Computed values

[DFT (r2SCAN)] Ba₂La₂TiNb₂O₁₂ (0001) surface (space group R3̄, no. 148): surface ionisation energy = 4.7 eV
[DFT (r2SCAN)] BaRh₂Ge₄S₆ (010) surface (space group Pbca, no. 61): surface ionisation energy = 2.4 eV
[DFT (r2SCAN)] Cu₆WO₆F₆ (123̄2) surface (space group R3̄, no. 148): surface ionisation energy = 6.6 eV
[hybrid DFT (HSE06)] SnGeSiO₆ (112̄0) surface (space group P312, no. 149), 4.8 Å film: surface ionisation energy = 8.9 eV
[WC] scheelite-type lutetium phosphate (001) surface, 13.7 Å film: surface ionisation energy = 7.2 eV
[r2SCAN+rVV10] Ga₃PSe₃ (010) surface (space group Pmn2₁, no. 31): surface ionisation energy = 5.6 eV
[hybrid DFT (HSE06)] CdZn₄Se₅ (001) surface (space group I4̄m2, no. 119), terminated by a half layer of Zn over Se and Cd, from the bulk band edges: surface ionisation energy = 5.9 eV
[DFT (LDA)] IrSnSe (100) surface (space group P2₁/c, no. 14), 11.8 Å film: surface ionisation energy = 4.4 eV
[r2SCAN+U] vanadium monoxide (VO) (space group Pmmn, no. 59), (010) slab, terminated by VO over VO, from the bulk band edges: surface ionisation energy = 2.2 eV
[DFT-PBEsol] MgSbSe₂I (010) surface (space group C2/m, no. 12), 6.1 Å film: surface ionisation energy = 5.4 eV
[DFT (r2SCAN)] lithium hydrogen selenite (LiHSeO₃) (space group P2₁2₁2₁, no. 19), (001) slab, terminated by O over Li, from the bulk band edges: surface ionisation energy = 6.9 eV
[DFT (r2SCAN)] Sn₆SiO₈ (110) surface (space group F4̄3m, no. 216), terminated by 2 Sn over O, from the bulk band edges: surface ionisation energy = 5.1 eV